Mg3TeO6 (magnesium orthotellurate) in No. 146 by r²SCAN -> Fröhlich polaron constant α of conduction electrons 1.79, binding energy of the electron polaron 148 meV, electron effective mass including polaronic renormalisation 0.66 mₑ, effective LO phonon energy ħω_LO 80 meV
Ca2Pd(PO4)2 in No. 12 by r²SCAN -> Fröhlich polaron constant α of conduction electrons 9.16, hole polaron coupling constant (Froehlich alpha) 15.5, effective LO phonon energy ħω_LO 42 meV
Zn3In2O6 in No. 160 by r²SCAN -> Fröhlich polaron constant α of conduction electrons 1.08, binding energy of the electron polaron 59 meV, electron effective mass including polaronic renormalisation 0.24 mₑ, hole polaron coupling constant (Froehlich alpha) 4.12, polaron binding energy for holes 229 meV, effective LO phonon energy ħω_LO 54 meV
BaSr4Au2O8 in No. 139 by r²SCAN -> Fröhlich polaron constant α of conduction electrons 2.15, binding energy of the electron polaron 96 meV, electron effective mass including polaronic renormalisation 0.83 mₑ, hole polaron coupling constant (Froehlich alpha) 3.66, polaron binding energy for holes 167 meV, m* (hole polaron) 3.8 mₑ
Cs2Al2O(PO4)2 in No. 2 by r²SCAN -> Fröhlich polaron constant α of conduction electrons 3.80, binding energy of the electron polaron 146 meV, electron effective mass including polaronic renormalisation 1.1 mₑ, hole polaron coupling constant (Froehlich alpha) 16.8, effective LO phonon energy ħω_LO 36 meV
BiCoSeO6 in No. 163 by r2SCAN+U -> Fröhlich polaron constant α of conduction electrons 2.44, binding energy of the electron polaron 119 meV, electron effective mass including polaronic renormalisation 1.7 mₑ, effective LO phonon energy ħω_LO 47 meV
Sr4RhTaO8 in No. 65 by r²SCAN -> Fröhlich polaron constant α of conduction electrons 2.05, binding energy of the electron polaron 121 meV, hole polaron coupling constant (Froehlich alpha) 4.03, polaron binding energy for holes 244 meV, effective LO phonon energy ħω_LO 56 meV
Mg2Ga2Se4S in No. 164 by r2SCAN+rVV10 and r2SCAN -> Fröhlich polaron constant α of conduction electrons 0.586, binding energy of the electron polaron 21 meV, electron effective mass including polaronic renormalisation 0.18 mₑ, hole polaron coupling constant (Froehlich alpha) 1.86, polaron binding energy for holes 69 meV
La2SeS2 in No. 164 by r2SCAN+rVV10 and r2SCAN -> Fröhlich polaron constant α of conduction electrons 1.70, binding energy of the electron polaron 53 meV, electron effective mass including polaronic renormalisation 0.96 mₑ, hole polaron coupling constant (Froehlich alpha) 1.49, polaron binding energy for holes 47 meV, m* (hole polaron) 0.71 mₑ
AgPS3 in No. 12 by r²SCAN -> Fröhlich polaron constant α of conduction electrons 1.64, binding energy of the electron polaron 45 meV, electron effective mass including polaronic renormalisation 2.0 mₑ, effective LO phonon energy ħω_LO 27 meV
Lu3Al5O12 in Ia-3d by r²SCAN -> Fröhlich polaron constant α of conduction electrons 2.93, binding energy of the electron polaron 220 meV, electron effective mass including polaronic renormalisation 1.8 mₑ, effective LO phonon energy ħω_LO 72 meV
CaS2O7 (calcium pyrosulfate) in No. 2 by r²SCAN -> Fröhlich polaron constant α of conduction electrons 3.41, binding energy of the electron polaron 197 meV, electron effective mass including polaronic renormalisation 1.4 mₑ, effective LO phonon energy ħω_LO 55 meV
Ba4SnP4 in No. 137 by r2SCAN+rVV10 and r2SCAN -> Fröhlich polaron constant α of conduction electrons 1.82, binding energy of the electron polaron 50 meV, hole polaron coupling constant (Froehlich alpha) 1.72, polaron binding energy for holes 47 meV, m* (hole polaron) 1.3 mₑ, effective LO phonon energy ħω_LO 27 meV
Tm2S3 in R-3c by r²SCAN -> Fröhlich polaron constant α of conduction electrons 2.18, binding energy of the electron polaron 86 meV, electron effective mass including polaronic renormalisation 1.6 mₑ, hole polaron coupling constant (Froehlich alpha) 1.93, polaron binding energy for holes 76 meV, m* (hole polaron) 1.3 mₑ
Ti(IO3)4 (titanium(IV) iodate) in No. 2 by r²SCAN -> Fröhlich polaron constant α of conduction electrons 2.82, binding energy of the electron polaron 168 meV, electron effective mass including polaronic renormalisation 1.6 mₑ, hole polaron coupling constant (Froehlich alpha) 4.54, polaron binding energy for holes 277 meV, m* (hole polaron) 8.1 mₑ
CsNaGeF6 in No. 57 by r²SCAN -> Fröhlich polaron constant α of conduction electrons 5.91, effective LO phonon energy ħω_LO 29 meV